Calculated properties

Within MACE-MPA-0 (machine-learned potential), AuKC₂ (#12) is found to have a unit cell volume of 195.1 Å³ and a number of formula units Z of 2.
VZr₂CN₂ (#156) was studied in PET-MAD-S 1.6 (machine-learned potential), where its unit cell volume equals 67.48 Å³ and its number of formula units Z equals 1.
Al₇Co₄FeLu (#44) was studied in DFT (PBE), where its unit cell volume (26 atoms) equals 360.9 Å³.
Within MS0, Au₄SrP₂ (#166) is found to have a unit cell volume (hexagonal axes, 21 atoms) of 409.3 Å³.
Within RPBE, cotunnite-type calcium hydride is found to have a unit cell volume of 149.0 Å³ and a number of formula units Z of 4.
Sn₂Nd₂Ca₄CO (#123) was studied in r2SCAN meta-GGA, where its unit cell volume (Z = 1) equals 243.8 Å³.
Within r2SCAN+D3(BJ)-ATM, TiZnLu₂O₆ (#148) is found to have a unit cell volume (hexagonal axes) of 344.4 Å³, a number of atoms in the cell of 30 and a volume per atom of 11.48 Å³.
Pt₂Cs₃O₄ (#63) was studied in r2SCAN meta-GGA, where its unit cell volume (Z = 4) equals 792.7 Å³.
ZnMoTa₂ (#225) was studied in PET-OMAD-S (machine-learned potential), where its unit cell volume (Z = 4) equals 257.4 Å³.
Mo₂H (#164) was studied in r2SCAN meta-GGA, where its unit cell volume (3 atoms) equals 33.54 Å³.
SnGeSi₄ (#156) was studied in DFT (PBE), where its unit cell volume (6 atoms) equals 140.7 Å³ and its volume per atom equals 23.45 Å³.
Hf₂SrBaO₆ (#44) was studied in DFT (PBEsol), where its unit cell volume equals 277.2 Å³ and its number of formula units Z equals 2.
InNi₄Sb (#216) was studied in vdW-DF-cx, where its unit cell volume equals 336.2 Å³ and its number of atoms in the cell equals 24.
HfBiTe (#166) was studied in r2SCAN+rVV10, where its unit cell volume (hexagonal axes) equals 534.8 Å³, its number of atoms in the cell equals 18 and its volume per atom equals 29.71 Å³.
Within r2SCAN+rVV10, ZrSc₅Sb₆ (#12) is found to have a unit cell volume (24 atoms) of 599.8 Å³.
Within PET-OMat-S (machine-learned potential), Fe4CoGa2 (R-3m) is found to have a unit cell volume (hexagonal axes) of 250.9 Å³, a number of atoms in the cell of 21 and a volume per atom of 11.95 Å³.
Within r2SCAN meta-GGA, InZr₃ (#47) is found to have a unit cell volume (Z = 1) of 90.51 Å³ and a volume per atom of 22.63 Å³.
TaW6 (R-3) was studied in PET-OMat-S (machine-learned potential), where its unit cell volume (hexagonal axes, 21 atoms) equals 344.5 Å³ and its volume per atom equals 16.41 Å³.
Within HSE06 hybrid DFT, GaCd₂LiS₄ (#82) is found to have a unit cell volume of 361.2 Å³ and a number of atoms in the cell of 16.
WS3 (Pm-3m) was studied in DFT-LDA, where its unit cell volume equals 97.93 Å³ and its number of atoms in the cell equals 4.
Within r2SCAN meta-GGA, Lu₁₆Zr₁₅O₅₅BF (#6) is found to have a unit cell volume of 1375 Å³ and a number of atoms in the cell of 88.
CuRh₅Y₆ (#65) was studied in PET-OMAD-S (machine-learned potential), where its unit cell volume (24 atoms) equals 466.7 Å³ and its volume per atom equals 19.44 Å³.
TlPt₂Y (#51) was studied in r2SCAN meta-GGA, where its unit cell volume (8 atoms) equals 172.4 Å³.
Within r2SCAN+U, NiLiSbO₄ (#74) is found to have a unit cell volume (28 atoms) of 313.3 Å³ and a volume per atom of 11.19 Å³.